Computed values

Al8C3N4 in R-3m, #166, 300 K by r²SCAN => median mean free path Λ of thermal energy carriers 65 nm, median v_g of heat-carrying phonons 5.2 km/s, thermal-conductivity-weighted median phonon lifetime 12 ps
Pd4PrSb2 in P42/mnm, #136 by r²SCAN => bulk modulus 123 GPa
AlGaZnSc in Pmmm, #47 by r²SCAN => C11 178 GPa, C12 51.3 GPa, C13 47.6 GPa, C22 182 GPa, C23 41.8 GPa, C33 178 GPa
CrTa2 in I4/mmm, #139, +1% axial strain along [110] at fixed cross-section by DFT-LDA => density of electronic states g(E) within roughly 0.2 eV on either side of the Fermi level 1.170 states/eV per atom, mean carrier speed at the Fermi energy 3.781 10⁵ m/s
MgZr4C2Bi in P-6m2, #187 by r²SCAN => 4d-projected electron count per Zr site in the occupied bands 3.0, barycentre of the filled part of the Zr 4d band referenced to the Fermi energy -2.46 eV, 2p-projected electron count per C site in the occupied bands 3.3, barycentre of the filled part of the C 2p band referenced to the Fermi energy -3.39 eV, 6s-projected electron count per Bi site in the occupied bands 1.7, barycentre of the filled part of the Bi 6s band referenced to the Fermi energy -11.78 eV
Sc2SbTe in R-3m, #166 by r²SCAN => density of electronic states g(E) within roughly 0.2 eV on either side of the Fermi level 0.526 states/eV per atom, mean carrier speed at the Fermi energy 4.804 10⁵ m/s, intraband plasma frequency ω_p (isotropic average) 4.059 eV, basal-plane Drude plasma energy ħω_p 4.196 eV, c-axis Drude plasma frequency 3.771 eV, orientationally averaged ρλ figure of merit 17.07 10⁻¹⁶ Ω m²
Ga4ZnPt3Ca2 in P-4m2, #115 by r²SCAN => C_abs/V of a small sphere in water (400–700 nm) 28 μm²/μm³, C_abs/V of a small sphere in water (700–1350 nm) 3.9 μm²/μm³
Cu5AgPt4, film, in (101) orientation,, t_film ≈ 8 Å, surface ∥ parent {501}_tet, Co replacing the outermost Cu by GGA-PBEsol => work function 4.9 eV
GaPdCaBa in R3m, #160 by r2SCAN+rVV10 => magnetization M 0.0 Bohr magnetons per atom
MgY2S4 in Pnma, #62 by r²SCAN => C44 25.1 GPa, C55 28.4 GPa, C66 28.3 GPa
Y2MgTiN in P4/mmm by r²SCAN => nearest-neighbour Ti–N distance 2.03 Å, nearest-neighbour Y–N distance 2.51 Å, nearest-neighbour Y–Mg distance 3.23 Å
WPr3O6Cl3 in P63/m, #176 by r²SCAN => nearest-neighbour W–O distance 1.93 Å, nearest-neighbour Pr–O distance 2.42 Å, nearest-neighbour Pr–Cl distance 2.95 Å
In2Ga2PSb3 in P3m1, (11-20) surface, 8.7 Å film by HISS+SOC => surface EA 3.7 eV
ZnSnVF6 in P-31c by r2SCAN+U => Pugh's ductility index (B/G) 3.48, longitudinal sound velocity v_L 4.77 km/s, transverse sound velocity 2.18 km/s, average acoustic velocity 2.45 km/s, θ_Debye 301 K, glass limit of κ_lat 0.86 W/m·K
PtLi2O3 in C2/m, #12 by r²SCAN => maximum phonon frequency 667 1/cm, highest zone-center longitudinal optical phonon frequency 667 1/cm, mean phonon frequency 366 1/cm, Debye characteristic temperature from the first moment of the phonon spectrum 702 K, widest gap in the phonon density of states 0 1/cm, E_ZPE 68.0 meV per atom
U4C2N in R-3m, #166 by r²SCAN => ε_2 at 0.5 eV excluding the intraband (Drude) term 43, ε_2 at 0.75 eV excluding the intraband (Drude) term 39, ε_2 at 1 eV excluding the intraband (Drude) term 25, ε_2 at 1.25 eV excluding the intraband (Drude) term 20, ε_2 at 1.5 eV excluding the intraband (Drude) term 15, ε_2 at 2 eV excluding the intraband (Drude) term 17
double perovskite IrFeCa2O6 by r2SCAN+U => volume 11 Å3/atom
TlSm3C in Pm-3m, #221 by r2SCAN with spin–orbit coupling (remark: The undoped crystal's own electrons and holes change the coefficient by 10 μV/K or more up to 10²⁰ per cm³ at 300 K, up to 10²¹ at 600 K and up to 10²¹ at 900 K, and the second set's often at heavier doping and lower temperature too. Those values hang on the overlap, and on giving electrons and holes the same relaxation time. r2SCAN can close a real gap. In the DFT code and without spin-orbit coupling, HSE06 gives these bands no gap) => 300 K conductivity-to-relaxation-time ratio (undoped) 21 ×10¹⁸ per Ω m s, 600 K conductivity-to-relaxation-time ratio (undoped) 30 ×10¹⁸ per Ω m s, 900 K conductivity-to-relaxation-time ratio (undoped) 40 ×10¹⁸ per Ω m s
K2CrHf2S6 in C2/m by r²SCAN => largest on-site spin moment (sphere-integrated) 3.36 Bohr magnetons
SiGe3N4O2 in P1, #1, neutral missing O atom (next to 2 Ge), 30-atom cell, μ_i = μ_i(pure element) by HSE (remark: doubtful: it includes the strain energy of another functional's geometry) => ΔE_f 3.5 eV
Al2Y4O9 in P21/c, #14, missing O atom, Wyckoff 4e, x = 0.32, y = 0.72, z = 0.38 by r2SCAN with HSE06 band edges (remark: further charges may be stable) => ZPL (h⁺ capture at q = 0) 3.48 eV, reorganisation energy λ for hole capture by a centre of charge 0 1.53 eV, mean energy of the phonons coupled to hole capture by a centre of charge 0 62 meV, classical nonradiative hole-trapping barrier (defect charge 0 before capture) 0.62 eV, emission peak energy for radiative hole capture in charge state 0 1.95 eV, 300 K emission peak width (FWHM) for capture of a VBM hole by the 0 charge state 0.79 eV
AlRu3Si2 in P4/mmm, #123 by r²SCAN => C_abs/V of a small sphere in water (400–700 nm) 9.8 μm²/μm³, C_abs/V of a small sphere in water (700–1350 nm) 15 μm²/μm³
tetragonal TiGa3(112) deposited on monoclinic HfS3(001) by r2SCAN+rVV10 (remark: this method failed a lab check: work of separation) => ideal work of separation 0.84 J m⁻²
BaInBi in P3m1 by r2SCAN+rVV10 shifted to the HSE06 gap => calculated absorption onset relative to the band gap 0.06 eV, E_onset (direct absorption, α = 10/μm) 0.75 eV, optical absorption coefficient for vertical transitions at a wavelength of 589 nm 44 per μm, ideal solar cell efficiency η (thickness L = 0.5 μm, direct absorption) 20.1 %